DFT results

Ti-V-Ni-Zn compound Ti₂V₂NiZn (I4̄m2, tetragonal) by HSE => unit cell volume 336.9 Å³, number of atoms in the cell 24
Sr₄ScTi₃O₁₂ (strontium scandium titanium oxide) (Im3̄m, cubic) by r²SCAN => volume of the unit cell (Z = 2) 495.2 Å³, volume per atom 12.38 Å³
ordered Mg₀.₅Cd₀.₅SnPAs (P1, triclinic) by GGA-PBEsol => unit-cell volume 210.1 Å³, number of atoms in the cell 8
double perovskite Sr₂MgMoO₆ (I4/m, tetragonal) by r²SCAN => cell volume V 246.0 Å³, number of formula units Z 2
NiSnSb₂ (nickel tin antimonide) (P3m1, trigonal) by GGA-PBEsol => unit cell volume 109.7 Å³, number of formula units Z 1
Si (C2/m) by r²SCAN => unit cell volume (16 atoms) 334.5 Å³
GdScF₆ (gadolinium scandium fluoride) (Imma, orthorhombic) by GGA-PBE => volume of the unit cell 769.0 Å³, number of atoms in the cell 32
chalcopyrite MgGeP₂ by r²SCAN => conventional cell volume 352.8 Å³, number of formula units Z 4